Computed values

According to r2SCAN+rVV10, a (001)-oriented surface of iron monotelluride (FeTe) [Cmme] (top layer Te, then 2 Fe) has a cleavage energy of 22.5 meV/Å² and a tensile surface stress averaged over directions of 0.0 N/m. At the r2SCAN+rVV10 level, a (001)-oriented surface of cuprous telluride (Cu$_2$Te) [C2/m] (top layer Te, then Cu) shows a cleavage energy of 25.2 meV/Å² and a tensile surface stress averaged over directions of 0.0 N/m.